| formula | symmetry | method | result |
|---|---|---|---|
| V3Au | Pm-3m | PET-OMAD-S (machine-learned potential) | volume of the conventional unit cell 55.66 Å³; number of atoms in the cell 4 |
| Rb4Hf3Te8 | R-3m | r²SCAN+rVV10 | volume of the conventional unit cell (hexagonal axes, 45 atoms) 1575 Å³; volume per atom 34.99 Å³ |